formula & symmetry & functional & formation enthalpy [eV atom⁻¹] \\
\hline
321 phase Nb3CAs2 & - & r²SCAN & -0.78 \\
K4TeI2 & P-3m1, #164 & r²SCAN+rVV10 & -1.36 \\
WReCo2Si2 & Imm2, #44 & r²SCAN & -0.32 \\
Li2PbTeO6 & R3, #146 & r²SCAN & -1.46 \\
Ca2NBr & R-3m & r²SCAN & -1.64 \\
KMg4(BO3)3 & P2/c, #13 & r²SCAN & -2.71 \\
In2BPSb2 & I-4m2, #119 & GGA-PBEsol & 0.21 \\
Sr2CaSnS4 & P2/m, #10 & r²SCAN & -1.92 \\